DFT results

compound; symmetry; system; method; result
Cd4HgS3Te2; Cm; (010) surface, 6.5 Å film; DFT (r2SCAN); calculated VBM–CBM gap 1.83 eV
Ag1 Cl6 Cs2 Ir1; #164; -; DFT (PBEsol); lowest ω_opt(Γ) (< 0 if imaginary) 41.86 cm⁻¹
In2 P2 Sr1; #166; -; hybrid DFT (HSE06); calculated VBM–CBM gap 0.85 eV
Cd1 Mg3 Sr2; #166; -; DFT (r2SCAN); "magnitude of CQ(Mg) 0.785 MHz; frequency of the uppermost Mg NQR line 0.212 MHz; Cd-site Vzz 1.07 ×10²¹ V/m²; Cd-site field-gradient asymmetry parameter 0.00"